When the Al_Ga-Oᵢ associate in monoclinic gallium oxide is calculated with HSE06 (remark: the host may rearrange around Al_Ga–O_i(+2); shallow levels aren't counted), the q_max (most positive stable charge) is 2 e. When O on As's site in zinc-blende AlAs (F-43m) is calculated with HSE06 (remark: shallow levels aren't counted), the q_max (most positive stable charge) is 1 e and the most negative stable charge state is -1 e. When the B_Si-V_O associate in quartz (silica) (P3₂21, No. 154) is calculated with HSE06 (remark: shallow levels aren't counted), the q_max (most positive stable charge) is 1 e and the most negative stable charge state is -1 e. When the F_O-V_O associate in alpha-tin monoxide is calculated with HSE06 (remark: shallow levels aren't counted), the q_max (most positive stable charge) is 3 e and the most negative stable charge state is 1 e. We ran HSE06 on Sr on La's site next to a vacancy of La in hexagonal La2O3 (P-3m1) (remark: Sr_La–v_La(+1) can rearrange into a lower defect; the host may rearrange around Sr_La–v_La(+1); a lower state of Sr_La–v_La(+1) may be missing; shallow levels aren't counted) and found that its q_max (most positive stable charge) is 1 e. When the point defect V_O in θ-alumina (C2/m, No. 12) is calculated with HSE06 (remark: shallow levels aren't counted), the q_max (most positive stable charge) is 2 e and the most negative stable charge state is -1 e. We ran HSE06 on the Si_Hf-Si_Hf associate in monoclinic hafnium oxide (remark: shallow levels aren't counted) and found that its q_max (most positive stable charge) is 1 e. When P on C's site next to Si on C's site in C (Fd-3m) is calculated with HSE06 (remark: shallow levels aren't counted), the q_max (most positive stable charge) is 1 e. We ran HSE06 on the P_Si-Cᵢ associate in 4H-silicon carbide (remark: shallow levels aren't counted) and found that its q_max (most positive stable charge) is 3 e and its most negative stable charge state is -1 e. When F on O's site next to interstitial H in ZrSiO4 (I41/amd) is calculated with HSE06 (remark: shallow levels aren't counted), the q_max (most positive stable charge) is 2 e and the most negative stable charge state is -2 e. We ran HSE06 on B on Al's site next to Ga on Al's site in wurtzite AlN (P63mc) (remark: shallow levels aren't counted) and found that its q_max (most positive stable charge) is 1 e and its most negative stable charge state is 0 e. When N on Se's site next to N on Se's site in zinc-blende ZnSe (F-43m) is calculated with HSE06 (remark: shallow levels aren't counted), the q_max (most positive stable charge) is 3 e and the most negative stable charge state is -2 e. When the Be_B-C_B associate in hexagonal boron nitride is calculated with HSE06 (remark: shallow levels aren't counted), the q_max (most positive stable charge) is 0 e and the most negative stable charge state is -1 e. When the Si_As-Si_As associate in cubic boron arsenide (F4̄3m, No. 216) is calculated with HSE06 (remark: shallow levels aren't counted), the q_max (most positive stable charge) is -1 e and the most negative stable charge state is -2 e. We ran HSE06 on the As_N-O_N associate in wurtzite gallium nitride (remark: shallow levels aren't counted) and found that its q_max (most positive stable charge) is 2 e and its most negative stable charge state is 1 e. When In on Sn's site next to interstitial H in rutile SnO2 (P42/mnm) is calculated with HSE06 (remark: shallow levels aren't counted), the q_max (most positive stable charge) is 1 e and the most negative stable charge state is 0 e. When Au on Si's site next to interstitial C in diamond cubic Si (Fd-3m) is calculated with HSE06 (remark: Au_Si–C_i(+1) can rearrange into a lower defect; Au_Si–C_i can rearrange into a lower defect; shallow levels aren't counted), the q_max (most positive stable charge) is 1 e. When Na on Ca's site next to Na on Ca's site in CaF2 (Fm-3m) is calculated with HSE06 (remark: shallow levels aren't counted), the q_max (most positive stable charge) is 1 e and the most negative stable charge state is -2 e. We ran HSE06 on the N_Te-V_Te associate in zinc telluride (F4̄3m, No. 216) (remark: N_Te–v_Te can rearrange into a lower defect; shallow levels aren't counted) and found that its q_max (most positive stable charge) is 1 e. We ran HSE06 on the Cl_S-Ti_Mo associate in molybdenite (molybdenum disulfide) (P6₃/mmc, No. 194) (remark: shallow levels aren't counted) and found that its q_max (most positive stable charge) is 0 e and its most negative stable charge state is -1 e. When the Mg_Sc-V_O associate in cubic scandium oxide (Ia3̄, No. 206) is calculated with HSE06 (remark: shallow levels aren't counted), the q_max (most positive stable charge) is 1 e and the most negative stable charge state is -1 e.